Q: What does DFT (r2SCAN) give for scheelite-type YAsO4 [I41/a] (at 600 K)?
A: The κ_L,a is 6.4 W/(m·K), the κ_lat (b axis) is 6.4 W/(m·K) and the c-axis lattice thermal conductivity is 4.5 W/(m·K).

Task: estimate the DFT (r2SCAN) result for normal spinel dimagnesium titanate [Fd-3m, cubic] (temperature: 300 K).
Answer: phonon thermal conductivity (κ_ph) 28 W/(m·K), κ_L (isotopically pure) 29 W/(m·K), lattice thermal conductivity κ_L for 100 nm grains 15 W/(m·K), lattice thermal diffusivity 9.9 mm²/s, isochoric heat capacity Cv 2.86 MJ/(m³ K) and heat-capacity-weighted mean anharmonic linewidth relative to frequency (%) 0.91

Task: estimate the DFT (r2SCAN) result for N2TiV [P4/mmm, tetragonal] (temperature: 600 K) (remark: metallic, and in good metals electrons carry most of the heat; the lattice part leaves out scattering by electrons, so may be too high).
Answer: κ_L,a 13 W/(m·K), κ_lat (b axis) 13 W/(m·K) and c-axis lattice thermal conductivity 14 W/(m·K)

Q: What does DFT (r2SCAN) give for calcium scandium oxide [Cmcm, orthorhombic] (temperature: 300 K)?
A: The phonon thermal conductivity (κ_ph) is 11 W/(m·K), the κ_L (isotopically pure) is 11 W/(m·K), the lattice thermal conductivity κ_L for 100 nm grains is 7.7 W/(m·K), the lattice thermal diffusivity is 4.0 mm²/s, the isochoric heat capacity Cv is 2.74 MJ/(m³ K) and the heat-capacity-weighted mean anharmonic linewidth relative to frequency (%) is 1.6.